{"formula": "Ga3AlP3As", "sg": "Cm", "xc": "GFN1-xTB (tight binding)", "cell volume V [Å³]": 358.4, "number of formula units Z": 2}
{"formula": "Ag2CdSnTe3Se", "sg": "Cm", "xc": "r2SCAN+rVV10", "conventional cell volume [Å³]": 508.0, "number of atoms in the cell": 16, "volume per atom [Å³]": 31.75}
{"formula": "RuC4O4I2", "sg": "C2/c", "xc": "r2SCAN+rVV10", "cell volume V (Z = 4) [Å³]": 950.4}
{"formula": "Sr2CoSbO6", "sg": "C2/m", "xc": "r2SCAN+U+rVV10", "cell volume (Z = 2) [Å³]": 245.2}